Simulation summary

According to r²SCAN, PdCuRbSe5 (#11) has an electron density of states mass of 2.2 m_e, an effective density of conduction states at 300 K of 7.9e+19 per cm³, a distance to the next conduction band of 0.24 eV, a hole mass of 1.3 m_e, a hole density of states mass of 2.7 m_e and an effective density of valence states at 300 K of 1.1e+20 per cm³.